First-principles data

Task: estimate the HISS result for S substituting for I in SrFeO6I [P312] (1 in 6) (remark: not the ground state; doubtful: the run may have ended in a false, metastable or unconverged electronic or spin state).
Answer: theoretical largest gap near EF 2.870 eV and theoretical E_gap (HOMO-LUMO) 0.000 eV

Q: What does rVV10 give for the neutral point defect Se_{S} (site 2 of 2) in ZrHf3S2Se6 [P3m1] (36-site supercell)?
A: The theoretical largest gap near EF is 0.321 eV and the theoretical E_gap (HOMO-LUMO) is 0.321 eV.